First-principles data

ordered Sr0.5Ca0.5P (P-62m) by r²SCAN and r²SCAN+rVV10 (remark: signs depend on the cell's orientation) -> linear electro-optic coefficient r11 -0.19 pm/V
TbPdZn (P-62m) by r2SCAN -> interband ε2 at 3 eV 10, interband ε2 at 5 eV 6.4
Sc3CSe2 (C2/m) by HSE06 -> calculated energy gap 0.00 eV
monoclinic cobalt monogermanide by r2SCAN -> average Bader charge of Co -0.16 e, average Bader charge of Ge 0.16 e
NiB4 (R-3m), (0001) in-plane biaxial strain of -2% by HSE06 -> density of states within about 0.2 eV of the Fermi energy 0.093 states/eV per atom, strain energy per atom 7.683 meV/atom, average in-plane normal stress (+ tensile, − compressive) -8.713 GPa
Mn3Fe5O12 (P1) by r²SCAN+U -> shortest Mn–O distance 1.87 Å, shortest Fe–O distance 1.92 Å
YAgAl4Ge2 (R-3m), Pb substituting for Ag, 1 in 4 by PBEsol -> substitution energy 2.46 eV
TaSe2H (R3m), at the lattice parameters of TaS2H by rev-vdW-DF2 -> calculated lowest direct band-gap energy E_dir 1.881 eV
SrMg2H6 (P4/mmm) by r2SCAN -> valence-band separation Ev1 − Ev2 1.90 eV
Ta6W5Ga (Immm) by r2SCAN -> ΔEf -0.11 eV/atom
TaNbPt (Fmm2) by r2SCAN -> unscreened Drude plasma energy 5.83 eV, smallest principal value of unscreened ħω_p 5.02 eV, first (lowest) plasmon energy 15.25 eV, LSPR quality factor −ε′/ε″ (λ = 633 nm) 0.00, total solar absorptance of an opaque surface 37 %, visible light transmission (VLT) through a 10 nm film 15 %
zinc-blende gallium(III) arsenide, under +4.5% shear between [001] and [110] by AM05 -> calculated energy gap 0.20 eV [measured: unstrained GaAs (sphalerite, F-43m): band gap 1.43 eV (at Γ)]
Ba2Pd4As3P (P-4m2) by r2SCAN -> plasma frequency ωp 3.81 eV, root-mean-square Fermi velocity 4.58 ×10⁵ m/s, interconnect figure of merit ρλ 17.6 ×10⁻¹⁶ Ω m², ħω_p,min 1.25 eV, maximum plasma energy ħω_p 4.58 eV, ρ × λ (best axis) 12.3 ×10⁻¹⁶ Ω m²
sapphire (aluminum oxide), O interstitial (O_i) by r²SCAN with HSE06 band edges (remark: further charges may be stable) -> ZPL (h⁺ capture at q = -2) 4.06 eV, reorganisation energy λ for hole capture by a centre of charge -2 2.08 eV, mean energy of the phonons coupled to hole capture by a centre of charge -2 52 meV, Huang–Rhys factor S (lower bound, hole capture, q = -2) 39.8, classical energy barrier for hole capture by multiphonon emission at charge -2 0.47 eV, emission peak energy for radiative hole capture in charge state -2 1.98 eV
CsAgPuTe3 (Cmcm) by r²SCAN+rVV10 -> size of the spin moment per plutonium atom with spin-orbit interaction included 4.35 μ_B
(121) AgCuHgSnTe4 surface (I-4) by r²SCAN+rVV10 -> γ_surf 0.45 J/m^2
BaNbSbO6 (P-31c), temperature: 600 K by r2SCAN -> single-grain lattice thermal conductivity κl (a axis, 100 nm grain) 2.2 W m-1 K-1, single-grain lattice thermal conductivity κl (b axis, 100 nm grain) 2.2 W m-1 K-1, c-axis lattice thermal conductivity of a single 100 nm grain 1.1 W m-1 K-1
Ca2CuIn3 (Pmm2) by r2SCAN -> plasma frequency ωp 4.93 eV, root-mean-square Fermi velocity 8.38 ×10⁵ m/s, interconnect figure of merit ρλ 18.0 ×10⁻¹⁶ Ω m², ħω_p,min 3.23 eV, maximum plasma energy ħω_p 7.12 eV, ρ × λ (best axis) 9.69 ×10⁻¹⁶ Ω m²
C5H11Cl2N3 (P2_1) by r²SCAN+rVV10 -> energy above the convex hull 139 meV/atom, cohesive energy (E_coh) 4.20 eV/atom, density ρ 1.49 g cm⁻³
MgZnSSe (Pmm2), P = 0.5 GPa by PBEsol -> volume 22.3 Å³ per atom
NiCd (Fd-3m) by r2SCAN -> Curie point Tc 191 K, magnetic transition temperature from mean-field theory (MFT) 373 K, ΘCW 359 K, bandwidth of spin-wave excitations 659 meV
KSrLaCl6 (P-31c) by r²SCAN+rVV10 -> energy above the convex hull 101 meV/atom, cohesive energy (E_coh) 4.35 eV/atom, density ρ 2.64 g cm⁻³
BaRhGa6 (P4/mmm) by r2SCAN -> plasma frequency ωp 4.91 eV, root-mean-square Fermi velocity 6.89 ×10⁵ m/s, interconnect figure of merit ρλ 15.4 ×10⁻¹⁶ Ω m², ħω_p,min 3.51 eV, maximum plasma energy ħω_p 5.48 eV, ρ × λ (best axis) 12.5 ×10⁻¹⁶ Ω m²
2H-aluminum nitride, Si at the N position (Si_N) by r²SCAN with HSE06 band edges (remark: further charges may be stable) -> (+2/+1) level relative to the valence band maximum 1.77 eV, (+2/+1) level's depth below the conduction band minimum 3.83 eV, (+1/0) level relative to the valence band maximum 2.43 eV, (+1/0) level's depth below the conduction band minimum 3.17 eV, (0/-1) level relative to the valence band maximum 3.07 eV, (0/-1) level's depth below the conduction band minimum 2.53 eV [measured: AlN (P63mc): defect level below the conduction band 0.32 eV (for Si, donor, activation energy, Hall effect), defect level below the conduction band 60 meV, or 0.06 eV (for Si, donor)]
Zr2Ta3Fe (P63/mmc) by r2SCAN -> magnetic transition temperature from mean-field theory (MFT) 296 K, ΘCW 296 K, bandwidth of spin-wave excitations 158 meV
niobium ditelluride (P-6m2) by r²SCAN+rVV10 -> net magnetization 0.060 T, spin polarization P at the Fermi energy -25 %
(010) Li2Sm2Ge3 surface (Cmcm), outermost layer half a layer of Sm, subsurface 2 Ge by r2SCAN -> E_vac − EF 2.18 eV
NiIr3Si2 (P-4m2) by r2SCAN -> elastic constant C11 343 GPa, elastic constant C12 240 GPa, elastic constant C13 159 GPa, elastic constant C33 436 GPa, elastic constant C44 54.3 GPa, elastic constant C66 148 GPa
In2Al2As3Sb (Cm) by r2SCAN -> calculated energy gap 0.76 eV
Cu6IO8Br (Fm-3m) by r2SCAN -> EFG tensor eigenvalue Vzz for Cu -6.19 ×10²¹ V/m², EFG asymmetry (Cu) 0.18, modulus of the copper nuclear quadrupole coupling e²Qq/h 32.9 MHz, position of the highest-frequency peak in the copper NQR spectrum 16.6 MHz, EFG tensor eigenvalue Vzz for I -0.54 ×10²¹ V/m², EFG asymmetry (I) 0.00
MnReO5 (P-1) by r2SCAN -> density ρ 6.91 g cm⁻³, energy relative to competing phases 70 meV/atom, cohesive energy (E_coh) 5.38 eV/atom
Mg2Cr2O7 (P-1) by r²SCAN+U -> average Bader volume of Mg 4.8 Å³, average Bader volume of Cr 7.3 Å³, average Bader volume of O 15.2 Å³